DFT results

Q: What does r²SCAN+rVV10 give for Nb9O18I10 (No. 2)?
A: The ρ is 5.13 g cm⁻³, the signed distance to the hull of all other phases (positive above) is 11 meV/atom and the cohesive energy per atom is 5.59 eV/atom.

Task: estimate the r²SCAN+rVV10 result for TbBiTe3 (No. 166).
Answer: ρ 7.13 g cm⁻³ and signed distance to the hull of all other phases (positive above) 35 meV/atom

Q: What does DFT (PBEsol) give for CrMn2GaB4 (No. 47)?
A: The ρ is 6.79 g cm⁻³ and the D(EF) is 0.29 per eV per atom.

Q: What does MACE-MPA-0 (machine-learned potential) give for cristobalite-type BAsO4 (+0.5% (001) biaxial strain)?
A: The energy relative to the unstrained structure is 0.121 meV/atom and the mean biaxial stress (tension positive) is 0.308 GPa.

Q: What does HSE06 hybrid DFT give for TiGe2TeF6 (No. 1)?
A: The calculated E_gap is 1.5 eV.

Task: estimate the the study of a defect (r²SCAN+rVV10, against HSE06's band edges, with one trapped carrier's self-interaction removed) result for Na at the Hg position in Hg3Te2IBr (No. 12).
Answer: energy of formation of the defect with the Fermi energy at the gap centre, in the growth limit that favours it 1.12 eV

Q: What does SCAN give for the (100) surface of GeSi3 (Pmn21) (5.9 Å film, hydrogen-capped)?
A: The calculated E_gap is 2.4 eV.

Task: estimate the HSE06, on the structure from r²SCAN+rVV10 result for Rb2SiF6 (Fm-3m).
Answer: optical dielectric constant ε∞ calculated with HSE06 1.89

In experiments on LiVO2 (R-3m), the density is 4.4 g/cm³.
Task: estimate the r²SCAN+U result for LiVO2 (Cmcm).
Answer: ρ 4.07 g cm⁻³ and signed distance to the hull of all other phases (positive above) 45 meV/atom

Experiment gives RbCl (Fm-3m) a band gap of 8.3 eV.
Q: What does GW (G0W0 from PBE) give for B1 RbCl?
A: The calculated Eg (direct) is 7.862 eV.

Q: What does r2SCAN meta-GGA give for MgGa2O(BO3)2 (No. 155)?
A: The magnetization M is 0.0 Bohr magnetons per atom.

Task: estimate the r²SCAN+D4 result for defect chalcopyrite CdGa2Se4 (No. 82).
Answer: magnetization M 0.0 Bohr magnetons per atom

Q: What does r²SCAN+rVV10 give for BiVI5Br (Cc)?
A: The magnetization M is 0.2 Bohr magnetons per atom.

Task: estimate the HSE06 with spin-orbit coupling result for Pb2HfTiO6 (No. 99).
Answer: overall uniaxial spin fraction at the conduction band minimum in HSE06 50 %, valley splitting energy at the top of the valence band with the HSE06 hybrid functional 0.000 meV and HSE06 lowest direct band gap minus fundamental band gap, both including spin–orbit coupling 0.42 eV

Q: What does r2SCAN meta-GGA give for KTaTe2 (No. 187)?
A: The r2SCAN electronic dielectric constant is 12.01.

Q: What does r2SCAN meta-GGA give for Sr2TiNbO5S (No. 99) (remark: the magnetic order is undecided)?
A: The magnetization M is 0.0 Bohr magnetons per atom.